## NbWSe4 (space group Pmma)
r²SCAN+D3(BJ) results
volume of the unit cell (12 atoms): 254.8 Å³